Calculations on TiVIr2 in Cmcm with DFT-r2SCAN yield a total spin moment per formula unit of 0.00 μB.
Calculations on CaYMg in I4mm, #107 with DFT-r2SCAN yield a total spin moment of 0.00 μB/formula unit.